DFT results

| formula | space group | theory | result |
|---|---|---|---|
| Y3NiPt2Zn3 | P-62m | r²SCAN | electric field gradient V$_{zz}$ at Y 2.25 ×10²¹ V/m²; Y-site field-gradient asymmetry parameter 0.91; electric field gradient V$_{zz}$ at Ni 1.13 ×10²¹ V/m²; Ni-site field-gradient asymmetry parameter 0.00; size of the Ni NMR quadrupolar coupling C$_{Q}$ 4.44 MHz; highest NQR transition frequency for Ni 2.22 MHz |
| Tl2U3NpO12 | R-3m | r2SCAN+U | electric field gradient V$_{zz}$ at Tl -4.93 ×10²¹ V/m²; Tl-site field-gradient asymmetry parameter 0.00 |
| MnAgKBr$_{6}$ | P312, No. 149 | r2SCAN+U+rVV10 | electric field gradient V$_{zz}$ at Mn 0.056 ×10²¹ V/m²; Mn-site field-gradient asymmetry parameter 0.00; size of the Mn NMR quadrupolar coupling C$_{Q}$ 0.446 MHz; highest NQR transition frequency for Mn 0.134 MHz; electric field gradient V$_{zz}$ at Br 29.5 ×10²¹ V/m²; Br-site field-gradient asymmetry parameter 0.74 |
| Ga$_{2}$In$_{8}$Mg | Cmmm, No. 65 | r²SCAN | electric field gradient V$_{zz}$ at Mg -0.23 ×10²¹ V/m²; Mg-site field-gradient asymmetry parameter 0.86; size of the Mg NMR quadrupolar coupling C$_{Q}$ 1.10 MHz; highest NQR transition frequency for Mg 0.298 MHz; electric field gradient V$_{zz}$ at Ga -1.22 ×10²¹ V/m²; Ga-site field-gradient asymmetry parameter 0.23 |